Calculated properties

tetragonal KO2 (I4/mmm); r2SCAN; unit cell volume 98.70 Å³; number of formula units Z 2; volume per atom 16.45 Å³